tetragonal MnPd2In (No. 139) by MACE-MPA-0 (machine-learned potential) (remark: doubtful: it relaxed to a cell whose proportions differ from the given one's by over 8%) => unit-cell volume 131.4 Å³, number of formula units Z 2
Hf7Mo (P4/mmm) by r2SCAN+SOC => cell volume V (Z = 1) 171.4 Å³
rhombohedral Hg4ZnS4Se (No. 160) by DFT (r2SCAN) => unit cell volume (hexagonal axes) 760.2 Å³, number of formula units Z 3, volume per atom 25.34 Å³
tetragonal Rh3Ga2Al (No. 123) by PET-OMat-S (machine-learned potential) => cell volume (6 atoms) 83.09 Å³
hexagonal Ba2Al (No. 189) by DFT (r2SCAN) => volume of the conventional unit cell 394.2 Å³, number of atoms in the cell 9
orthorhombic MoWO5 (No. 38) by DFT (PBEsol) => unit cell volume 183.5 Å³, number of formula units Z 2
cubic Zr6Zn23C (No. 225) by DFT (r2SCAN) => unit cell volume (120 atoms) 1796 Å³
TaV2N (C2/m) by DFT (PBEsol) => cell volume V 96.97 Å³, number of atoms in the cell 8, volume per atom 12.12 Å³
rhombohedral Hg2AsI (No. 160) by PET-MAD-S 1.6 (machine-learned potential) => unit cell volume (hexagonal axes, 12 atoms) 411.5 Å³
monoclinic In4SnO8 (No. 12) by DFT (PBEsol) => unit cell volume (26 atoms) 372.2 Å³
2H-GaSb by PET-OMAD-S (machine-learned potential) => unit cell volume 114.0 Å³, number of formula units Z 2
orthorhombic Pt5Ni7 (No. 21) by DFT (PBEsol) => volume of the unit cell (24 atoms) 301.9 Å³